{"formula": "GaZnAsS", "sg": "R3m", "xc": "r2SCAN", "n (E ⊥ c)": 2.862, "refractive index for polarisation parallel to the c-axis": 2.737}
{"formula": "SnZrO₄", "sg": "I4̄m2", "xc": "r2SCAN", "n (E ⊥ c)": 1.982, "refractive index for polarisation parallel to the c-axis": 1.992}
{"formula": "C₁₂H₆N₄O₂Zn", "sg": "Pc", "xc": "r2SCAN and r2SCAN+rVV10", "refractive index for light polarized at θ = 41° from z and φ = 0° from x": 1.505, "refractive index for light polarized at θ = 49° from z and φ = 180° from x": 1.842, "n_b": 2.073}
{"formula": "HfNbP₃O₁₂", "sg": "R3c", "xc": "r2SCAN", "n (E ⊥ c)": 1.768, "refractive index for polarisation parallel to the c-axis": 1.735}
{"formula": "As2O5", "sg": "P41212", "xc": "r2SCAN", "n (E ⊥ c)": 1.819, "refractive index for polarisation parallel to the c-axis": 1.866}
{"formula": "GaZn₂AgS₄", "sg": "I4̄2m", "xc": "r2SCAN", "n (E ⊥ c)": 2.424, "refractive index for polarisation parallel to the c-axis": 2.405}
{"formula": "AlGaMgTe₂Se₂", "sg": "C2", "xc": "r2SCAN and r2SCAN+rVV10", "refractive index for light polarized at θ = 68° from z and φ = 0° from x": 2.485, "refractive index for light polarized at θ = 22° from z and φ = 180° from x": 2.520, "n_b": 2.525}
{"formula": "InSbSe₃", "sg": "Cmc2₁", "xc": "r2SCAN", "n (E ∥ a)": 3.724, "n_b": 3.048, "refractive index for polarisation parallel to the c-axis": 3.509}